DFT results

Fm-3m Ag(111) on Fd-3m Mg2GeO4(111) / r²SCAN+rVV10 with HSE06 band edges (remark: this method failed a lab check: a barrier's change between two metals on one substrate) / n-type Schottky barrier 0.532 eV / p-type Schottky barrier 4.72 eV